Calculated properties

Compound, Symmetry, Method, Result
BiCdSe2Br, "C2/m, No. 12", r2SCAN+rVV10, volume of the unit cell 544.6 Å³; number of atoms in the cell 20
Ni3PdSi8, "Pm-3m, No. 221", OFR2, volume of the unit cell 165.4 Å³; number of formula units Z 1
KSnH, Ama2, DFT-r2SCAN, volume of the unit cell (12 atoms) 331.9 Å³
Sc2O3, C2/m, DFT-PBEsol, volume of the unit cell 237.0 Å³; number of atoms in the cell 20
Cd5HgSe6, "P31m, No. 157", PET-OMAD-S+D3(BJ) (machine-learned potential), volume of the unit cell 328.2 Å³; number of formula units Z 1; volume per atom 27.35 Å³
Ba2NdSbO6, "R-3, No. 148", CHGNet 0.3.0 (machine-learned potential), "volume of the unit cell (hexagonal axes, Z = 3) 489.0 Å³"
Ag2ZnSiS4, "I-4, No. 82", DFT-PBEsol, volume of the unit cell 322.5 Å³; number of formula units Z 2
SrBrCl, "P-62m, No. 189", DFT-r2SCAN, volume of the unit cell 247.7 Å³; number of formula units Z 3; volume per atom 27.52 Å³